First-principles data

| compound | space group | functional | cohesive energy correction ΔE_coh from diffusion quantum Monte Carlo [eV atom⁻¹] |
|---|---|---|---|
| BaTeS3 | Pnma | diffusion Monte Carlo on cohesion (with LDA's fixed nodes, against r2SCAN) | -0.04 |
| orthorhombic Al2SrS4 | Cccm | diffusion Monte Carlo on cohesion (with LDA's fixed nodes, against r2SCAN) | -0.03 |